Computed values

compound, space group, method, result
LaCoGe2, "Cmcm, #63", r2SCAN, volume of the conventional unit cell 307.0 Å³; number of formula units Z 4
orthorhombic platinum monogermanide, -, HSE06, cell volume V (Z = 4) 130.0 Å³; volume per atom 16.25 Å³
Ti2Pt, "I4/mmm, #139", r2SCAN, unit cell volume (6 atoms) 95.18 Å³
Rb2ZrAs2, "P-4m2, #115", r2SCAN+rVV10, unit-cell volume (5 atoms) 159.7 Å³; volume per atom 31.93 Å³
zinc carbodiimide, "I-42d, #122", r2SCAN+D4, unit cell volume (32 atoms) 411.5 Å³; volume per atom 12.86 Å³
LiCe2HO3, "Immm, #71", r2SCAN, conventional cell volume (14 atoms) 167.0 Å³
In2GaAlN2P2, "Pm, #6", r2SCAN, volume of the conventional unit cell (16 atoms) 285.1 Å³
defect chalcopyrite zinc selenogallate, -, PBE, cell volume (14 atoms) 350.8 Å³; volume per atom 25.06 Å³
CaTlO6I, "P312, #149", rSCAN, unit cell volume 126.5 Å³; number of formula units Z 1
NaBa2La5Zn18Si6, "P4/mmm, #123", r2SCAN+rVV10, unit-cell volume 672.3 Å³; number of formula units Z 1; volume per atom 21.01 Å³
Sr4IrAu, "P4/mmm, #123", PBEsol, conventional cell volume 195.9 Å³; number of atoms in the cell 6
TmCuAu6, "Fm-3m, #225", r2SCAN, unit cell volume 568.3 Å³; number of atoms in the cell 32; volume per atom 17.76 Å³